{"compound": "K2MgSe2SiTe2", "space_group": "P-421m", "method": "r²SCAN+rVV10", "unit cell volume [Å³]": 467.4, "number of atoms in the cell": 16}
{"compound": "yttrium sesquioxide", "space_group": "R-3c", "method": "PET-MAD-S 1.6 (machine-learned potential)", "unit cell volume (hexagonal axes) [Å³]": 437.5, "number of formula units Z": 6}
{"compound": "Mg2Zn3S3O2", "space_group": "P1", "method": "SCAN+rVV10", "unit cell volume (10 atoms) [Å³]": 162.6, "volume per atom [Å³]": 16.26}
{"compound": "ScBO3", "space_group": "Pmmn", "method": "DFT (PBE)", "unit cell volume [Å³]": 107.5, "number of formula units Z": 2, "volume per atom [Å³]": 10.75}
{"compound": "Pt8Cu7In3", "space_group": "Cmmm", "method": "vdW-DF-cx", "unit cell volume [Å³]": 522.0, "number of formula units Z": 2, "volume per atom [Å³]": 14.50}
{"compound": "HfNb5CN5", "space_group": "P4mm", "method": "PET-OMat-S (machine-learned potential)", "unit cell volume [Å³]": 135.6, "number of formula units Z": 1, "volume per atom [Å³]": 11.30}
{"compound": "C2Hf3P", "space_group": "P-3m1", "method": "HSE12s+SOC", "unit cell volume (Z = 1) [Å³]": 84.93}
{"compound": "InSiSe3", "space_group": "P-31m", "method": "r²SCAN+rVV10", "unit cell volume [Å³]": 249.9, "number of formula units Z": 2, "volume per atom [Å³]": 24.99}